DFT results

We ran r²SCAN on BiCdVO5 (space group Pna21) and found that its volume of the unit cell is 919.0 Å³, its number of atoms in the cell is 64 and its volume per atom is 14.36 Å³.

We ran PBEsol on Nb2AlC MAX phase (space group P63/mmc, hexagonal) and found that its unit-cell volume (Z = 2) is 114.5 Å³.